At the DFT-r2SCAN level, V$_4$Cu$_9$O$_{18}$Cl$_2$ (P$\bar{1}$) shows a 45 component of the elastic stiffness tensor in Voigt notation of -6.9 GPa, a 46 component of the elastic stiffness tensor in Voigt notation of 2.3 GPa and a 56 component of the elastic stiffness tensor in Voigt notation of -16.2 GPa.
According to DFT-r2SCAN, Ca$_3$Sr$_6$Ba$_2$ (Immm) has a plasma frequency of 1.69 eV, an RMS Fermi velocity of 2.68 ×10⁵ m/s, a λ × ρ$_0$ of 50.2 ×10⁻¹⁶ Ω m², a smallest principal plasma frequency of 1.33 eV, a max. plasma freq. of 1.94 eV and a product of resistivity and electron mean free path along the most favourable axis of 37.2 ×10⁻¹⁶ Ω m².
According to DFT-PBEsol, Mg$_4$STe$_3$ (Cm) (+2% biaxial strain in the (001) plane, other dimensions held) has a static dielectric constant κ of 8.3.
At the DFT-r2SCAN level, Sc$_2$Y$_3$S$_7$ (Cm) shows a V/N of 21.3 Å³/atom.
According to RPA+ on HSE06's orbitals, S migration by the interstitial mechanism in BN (hexagonal, charge 0) (remark: this method missed its lab check) has a migration barrier in the (0 0 1) plane of 0.12 eV.
At the r2SCAN with HSE06 band edges level, H at an interstitial site ($\mathrm{H_{i}}$) in InCuSeS (Cc) (in the growth that favours it most) shows a charge-state +1 formation energy (E$_F$ at the VB maximum) of 0.88 eV, a charge-state 0 formation energy (E$_F$ at the VB maximum) of 1.88 eV and a charge-state -1 formation energy (E$_F$ at the VB maximum) of 3.00 eV.
According to r2SCAN+rVV10 shifted to the HSE06 gap, K$_2$Se$_5$ (C2/m) has a refractive index extrapolated to infinite wavelength of 3.00, an electronic dielectric constant of 9.01, a real part of the complex refractive index at 589 nm of 3.88, a long-wavelength birefringence of 0.555, an optical anisotropy Δn (589 nm) of 1.511 and a photon energy at which the direct absorption coefficient reaches 1 μm⁻¹ of 1.77 eV.
At the HSE06 + spin-orbit coupling level, p-type carriers in AlZnLa$_3$S$_7$ (P6$_3$) shows a maximum S²σ/τ at 300 K of 6.7 ×10¹⁰ W/(m K² s), a maximum S²σ/τ at 600 K of 17 ×10¹⁰ W/(m K² s) and a maximum S²σ/τ at 900 K of 23 ×10¹⁰ W/(m K² s).
According to DFT-r2SCAN, Ti7Zn3 (C2/m) has a V/N of 16.1 Å³/atom.
According to DFT-r2SCAN, AgCsSiF$_6$ (P312) has a relative permittivity ε$_r$ (electronic contribution, averaged over directions) of 1.948, an orientationally averaged refractive index in the long-wavelength limit of 1.396 and a double refraction (n$_e$ − n$_o$) of -0.030.
At the G0W0+BSE level, beta-oxalic acid (C$_2$H$_2$O$_4$) shows a binding energy E$_b$ of the lowest-energy direct exciton of 3.128 eV, a first bright exciton energy E$_X$ of 6.573 eV and a n$_{BSE}$(589 nm) of 1.576.
At the r2SCAN with HSE06 band edges level, In on Cd's site in Cd4BeS5 (I-4) (in the growth that favours it most) (remark: further charges may be stable) shows a charge-state +1 formation energy (E$_F$ at the VB maximum) of -1.74 eV and a charge-state -1 formation energy (E$_F$ at the VB maximum) of 3.78 eV.
At the DFT-r2SCAN level, the inner-shell 2p electrons of S atoms in berndtite (SnS$_2$) (P$\bar{3}$m1) (reference: 2H-TaS2, in space group 194) shows a binding energy below the valence band edge of 160.26 eV, a chemical shift of the core level of -0.55 eV, an initial-state core-level shift of -0.86 eV and a core-level shift due to final-state effects of 0.31 eV.
According to DFT-r2SCAN, the Co$_4$LaB (11$\bar{2}$2) surface (P6/mmm) (top layer Co, then 2 Co) has a Co magnetic moment (topmost sites, within atomic spheres) of 1.36 μ_B.
At the DFT-r2SCAN level, In$_3$Au$_4$Ag$_2$ (C2/m) shows an imaginary part of the interband dielectric function at 0.5 eV of 83, an imaginary part of the interband dielectric function at 0.75 eV of 59, an imaginary part of the interband dielectric function at 1 eV of 49, an imaginary part of the interband dielectric function at 1.25 eV of 36, an imaginary part of the interband dielectric function at 1.5 eV of 29 and an imaginary part of the interband dielectric function at 2 eV of 21.
At the DFT-PBEsol level, the Ag$_4$Au (110) surface (I4/mmm) (6.1 Å film) (remark: doubtful) shows a density of electronic states g(E) within roughly 0.2 eV on either side of the Fermi level of 0.337 states/eV per atom.
According to r2SCAN+U and HSE06, AlMnO$_3$ (P$\bar{1}$) has an electronic dielectric constant of 4.26, a vibrational part of the static dielectric constant of 7.87, a refractive index (RI) of 2.07, a birefringence Δn of 0.267, a R (below E$_g$) of 0.121 and an electronic polarizability α$_e$ of 5.86 Å³ per formula unit.
At the DFT-r2SCAN level, GaLi$_3$SiO$_5$ (Pna2$_1$) (at 600 K) shows a median mean free path Λ of thermal energy carriers of 31 nm, a v$_{median}$ of heat-carrying phonons of 3.6 km s⁻¹ and a median τ$_{ph}$ (heat carriers) of 8.1 ps.
At the DFT-r2SCAN level, ZnIrNi$_2$ (Cmmm) shows an unsigned quadrupole coupling constant (QCC) of Zn of 12.7 MHz and a highest-frequency Zn NQR line of 3.40 MHz.
At the DFT-HSE06 level, Zn$_2$SrBaSi$_2$ (P$\bar{3}$m1) shows a calculated bandgap of 0.00 eV.
At the DFT-PBEsol level, Sc$_4$AsS$_4$ (I4/m) shows a minimum optical phonon frequency ω$_{min}$ at the Γ point (imaginary modes negative) of 88.74 cm^-1, a phonon-limited basal-plane resistivity at 300 K of 32.58 μΩ·cm, a phonon-induced electrical resistivity in the c direction at 300 K of 28.33 μΩ·cm, a λ of 0.240 and a mean free path l$_e$ of conduction electrons at 300 K of 9.581 nm.
At the r2SCAN+U+rVV10 level, FeCeCl$_6$ (C2/m) shows a mean Bader effective charge Q$_B$ of Ce of 2.21 e, a mean Bader effective charge Q$_B$ of Fe of 1.40 e and a mean Bader effective charge Q$_B$ of Cl of -0.60 e.
At the r2SCAN+rVV10 level, amorphous Si77Y18B5 oxynitride with 43% N (remark: a learned potential made the glass) shows a mass density of 3.16 g/cc.
At the r2SCAN+rVV10 level, C$_{11}$H$_{13}$N$_2$O$_2$PS (P$\bar{1}$) shows a V/N of 9.7 Å³/atom.
According to DFT-r2SCAN, MgNiAl2 (Pnma) has a nickel 3d occupation number per atom of 9.0, an occupied Ni 3d band center relative to the Fermi level of -2.36 eV, an aluminum 3p occupation number per atom of 2.6 and an occupied Al 3p band center relative to the Fermi level of -3.56 eV.
According to SCAN, AlInZr$_2$ (P4/mmm) (+0.5% biaxial strain in the (100) plane) has a calculated bandgap of 0.00 eV.
At the r2SCAN+rVV10 level, C$_{17}$H$_{13}$ClN$_2$O (P$\bar{1}$) shows a mean Bader effective charge Q$_B$ of C of 0.07 e, a mean Bader effective charge Q$_B$ of H of 0.14 e, a mean Bader effective charge Q$_B$ of O of -0.81 e, a mean Bader effective charge Q$_B$ of N of -0.99 e and a mean Bader effective charge Q$_B$ of Cl of -0.26 e.
According to DFT-r2SCAN, Ga$_2$In$_2$Au$_4$Ca$_3$ (P$\bar{3}$m1) (remark: metallic, and in good metals electrons carry most of the heat) has a B/G ratio of 2.69, a v$_l$ of 3.32 km s⁻¹, a sound velocity v$_T$ (shear mode) of 1.66 km s⁻¹, a Debye sound velocity v$_D$ of 1.86 km s⁻¹, a Debye temperature θ$_D$ of 195 K and a minimum phonon thermal conductivity of 0.46 W/(m·K).
According to r2SCAN + spin-orbit coupling, p-type carriers in ZnGeF$_6$ (R$\bar{3}$) (remark: The holes are so heavy that they may hop rather than move in bands, which the calculation assumes) has a Seebeck coefficient (1e+18 cm⁻³ doping, 600 K) of 911 μV/K, a Seebeck coefficient (1e+19 cm⁻³ doping, 600 K) of 713 μV/K, a Seebeck coefficient (1e+20 cm⁻³ doping, 600 K) of 514 μV/K and a Seebeck coefficient (1e+21 cm⁻³ doping, 600 K) of 315 μV/K.
At the r2SCAN + spin-orbit coupling level, p-type carriers in BiMgSrF (P4/nmm) (remark: The undoped crystal's own electrons and holes change the coefficient by 10 μV/K or more up to 10¹⁸ per cm³ at 900 K, and the second set's often at heavier doping and lower temperature too. Those values hang on the gap, and on giving electrons and holes the same relaxation time. r2SCAN usually makes a gap too narrow. HSE06 gives these bands a gap of 0.78 eV) shows a Seebeck coefficient (1e+18 cm⁻³ doping, 900 K) of 306 μV/K, a Seebeck coefficient (1e+19 cm⁻³ doping, 900 K) of 404 μV/K, a Seebeck coefficient (1e+20 cm⁻³ doping, 900 K) of 228 μV/K and a Seebeck coefficient (1e+21 cm⁻³ doping, 900 K) of 108 μV/K.
At the DFT-r2SCAN level, PbCaRbF$_7$ (Cmcm) shows a hole eff. mass (b direction) of 8.0 mₑ and a m*$_h$,a of 17 mₑ.
At the DFT-r2SCAN level, the 193Ir Mössbauer spectrum of Ga$_2$ZnPdIr$_2$Zr$_3$ (Amm2) shows an Ir isomer shift δ (vs. Ir metal) of 1.62 mm/s.